{"formula": "AcCl3 (actinium chloride)", "sg": "P6_3/m", "xc": "GGA-PBEsol", "conventional cell volume [Å³]": 225.1, "number of atoms in the cell": 8}
{"formula": "MoSiO4", "sg": "Cmmm", "xc": "GGA-PBE", "conventional cell volume [Å³]": 114.7, "number of atoms in the cell": 12}